First-principles data

* cubic VSi (P213): MS2 cell volume V (8 atoms) 104.7 Å³
* orthorhombic Mg4Te3S (Amm2): DFT-PBEsol cell volume V 504.3 Å³, number of formula units Z 2
* cubic manganese(II) sulfate (F-43m): r²SCAN+U cell volume V 519.8 Å³, number of formula units Z 4
* orthorhombic LuPdAl (Pnma): DFT (r2SCAN) cell volume V 226.1 Å³, number of atoms in the cell 12
* monoclinic Cs3NbH8 (Cm): DFT (r2SCAN) cell volume V 442.1 Å³, number of formula units Z 2
* hexagonal Al3AsSb2 (P63mc): DFT (r2SCAN) cell volume V 326.4 Å³, number of atoms in the cell 12
* orthorhombic GaAl2P3 (C222): GFN1-xTB (tight binding) cell volume V 522.1 Å³, number of atoms in the cell 24
* tetragonal Cs2PbSnBr2Cl4 (I4/mmm): DFT-PBEsol cell volume V (20 atoms) 718.9 Å³
* trigonal TaSiC2 (P3m1): PET-OMat-S (machine-learned potential) cell volume V (Z = 3) 148.8 Å³, volume per atom 12.40 Å³
* tetragonal Sr2OTe (P4/nmm): DFT-PBEsol cell volume V 210.6 Å³, number of formula units Z 2, volume per atom 26.33 Å³
* rhombohedral selenium trioxide (R-3c): DFT (r2SCAN) cell volume V (hexagonal axes, Z = 6) 228.5 Å³, volume per atom 9.520 Å³
* rhombohedral SrHgO2 (R-3m): r²SCANh cell volume V (hexagonal axes) 241.3 Å³, number of atoms in the cell 12
* orthorhombic BaPdIn2 (Cmcm): DFT (r2SCAN) cell volume V 437.1 Å³, number of formula units Z 4
* monoclinic Ni2(PO4)F (P21/c): DFT (r2SCAN) cell volume V (Z = 4) 372.5 Å³, volume per atom 11.64 Å³
* monoclinic Ba2RhSn2 (C2/m): DFT (r2SCAN) cell volume V 640.4 Å³, number of atoms in the cell 20, volume per atom 32.02 Å³
* alpha-PtO2 (P-3m1): SevenNet-0+D3(BJ) (machine-learned potential) cell volume V (Z = 1) 35.99 Å³
* SrZnNiO3 (Pmmn): r²SCAN+U cell volume V 145.1 Å³, number of formula units Z 2
* monoclinic K2Ba2SCl4 (P21/m): DFT (r2SCAN) cell volume V 2306 Å³, number of atoms in the cell 72
* Fe2MnSi (Fm-3m): DFT (r2SCAN) cell volume V (16 atoms) 172.8 Å³
* tetragonal Nb2Rh6B (P4/mmm): DFT (r2SCAN) cell volume V 124.3 Å³, number of formula units Z 1
* Hf3Zn2In (P4/mmm): DFT (LDA) cell volume V 107.1 Å³, number of atoms in the cell 6
* orthorhombic Hf2CuZn3 (Fmmm): DFT (r2SCAN) cell volume V 774.2 Å³, number of formula units Z 8
* SrTiNb2O8 (C2/m): mBEEF cell volume V (Z = 2) 383.1 Å³
* beta-brass (ZnCu): PET-OMat-S (machine-learned potential) cell volume V (2 atoms) 25.92 Å³, volume per atom 12.96 Å³
* L12 ScGa3 (Pm-3m): DFT (LDA) cell volume V (4 atoms) 64.39 Å³
* 3R-MoSSe (R3m): r²SCAN+rVV10 cell volume V (hexagonal axes) 173.2 Å³, number of formula units Z 3
* tetragonal Hf2Al (I4/mcm): DFT-PBEsol cell volume V (Z = 4) 237.4 Å³
* tetragonal YPt2Cu (I4/mmm): MACE-MPA-0 (machine-learned potential) cell volume V 138.7 Å³, number of formula units Z 2, volume per atom 17.34 Å³
* Cd4HgS2Te3 (Cm): DFT-PBEsol cell volume V 604.5 Å³, number of formula units Z 2, volume per atom 30.22 Å³
* matlockite-type calcium hydride bromide: PBE+D3(BJ) cell volume V 113.8 Å³, number of formula units Z 2, volume per atom 18.96 Å³
* rhombohedral BaCaScNbO6 (R3): SevenNet-0 (machine-learned potential) cell volume V (hexagonal axes) 413.4 Å³, number of atoms in the cell 30, volume per atom 13.78 Å³
* Sc4In3N7 (R3m): DFT-PBEsol cell volume V (hexagonal axes, Z = 3) 498.8 Å³